Computed values

CdMgTe₂ (space group Amm2) by LAK → unit-cell volume 583.0 Å³, number of formula units Z 4
AlCoO₃ (space group R-3) by r²SCAN → unit cell volume (hexagonal axes, Z = 6) 255.6 Å³
Mn₃Cr₃Li₄O₁₂ (space group F222) by PBE+U → unit-cell volume (88 atoms) 857.1 Å³, volume per atom 9.740 Å³
SnHfPb₂O₆ (space group P4/mmm) by GGA-PBEsol → cell volume (10 atoms) 137.1 Å³, volume per atom 13.71 Å³
Mo₂W₄Nb₅Ta (space group I4mm) by N12 → unit cell volume 396.4 Å³, number of formula units Z 2, volume per atom 16.52 Å³
KAmN₄H₈ (space group C2/c) by r²SCAN → cell volume V 649.0 Å³, number of atoms in the cell 56
Mo₅Nb₂ (space group I4/mmm) by GGA-PBEsol → unit cell volume 222.4 Å³, number of formula units Z 2
In2Au2Sn3 (space group I4/mmm) by GGA-PBEsol → unit cell volume 321.6 Å³, number of formula units Z 2, volume per atom 22.97 Å³